Simulation summary

Task: estimate the PET-MAD-S 1.6 (machine-learned potential) result for GaZnCuSb2 (Pmmm, #47).
Answer: volume of the conventional unit cell 106.0 Å³ and number of formula units Z 1

Q: What does r2SCAN+U give for NiLiF2 (I41/amd, #141)?
A: The cell volume (16 atoms) is 161.0 Å³.

Q: What does EAM (force field) give for Cu5PtCo3 (Fmm2, #42)?
A: The cell volume V is 416.5 Å³ and the number of atoms in the cell is 36.

Task: estimate the r²SCAN result for Ta2AgKSi4O14 (P21, #4).
Answer: cell volume V (Z = 2) 605.0 Å³ and volume per atom 13.75 Å³

Q: What does r²SCAN give for AgAu (C2/m, #12)?
A: The conventional cell volume (4 atoms) is 69.44 Å³ and the volume per atom is 17.36 Å³.

Task: estimate the LDA result for Cu2AgTa (P4/mmm, #123).
Answer: volume of the conventional unit cell 55.43 Å³ and number of formula units Z 1

Task: estimate the GGA-PBEsol result for NiCoCr6Nb2Ta2 (P2/m, #10).
Answer: unit cell volume (12 atoms) 157.8 Å³

Task: estimate the GGA-PBE result for BeMgO2 (Cm, #8).
Answer: cell volume 151.2 Å³, number of atoms in the cell 16 and volume per atom 9.449 Å³

Task: estimate the GGA-PBEsol result for Ba3Si2Ge2 (Immm, #71).
Answer: volume of the unit cell (Z = 2) 394.2 Å³

Task: estimate the r²SCAN result for TiIn3Sc3Se8 (R-3m, #166).
Answer: unit-cell volume (hexagonal axes, 45 atoms) 1169 Å³

Q: What does r²SCAN give for Cd2AlTaO6 (P21/c)?
A: The unit cell volume (20 atoms) is 217.6 Å³.

Q: What does PET-MAD-S 1.6+D3(BJ) (machine-learned potential) give for MoW3S6Se2 (Imm2, #44)?
A: The cell volume V is 447.1 Å³ and the number of formula units Z is 2.

Task: estimate the r2SCAN+rVV10 result for Ga3Ag2Cl13 (Cm, #8).
Answer: conventional cell volume (Z = 2) 985.7 Å³ and volume per atom 27.38 Å³

Task: estimate the MACE-MPA-0 (machine-learned potential) result for HgCdPCl (P3m1, #156).
Answer: volume of the conventional unit cell 117.3 Å³ and number of atoms in the cell 4

Task: estimate the r2SCAN+rVV10 result for SnNaRbTe5 (I4/mcm, #140).
Answer: unit cell volume (Z = 4) 1067 Å³ and volume per atom 33.35 Å³

Task: estimate the PET-OMAD-S (machine-learned potential) result for rock-salt scandium monoantimonide (Fm-3m, #225).
Answer: cell volume V (8 atoms) 195.4 Å³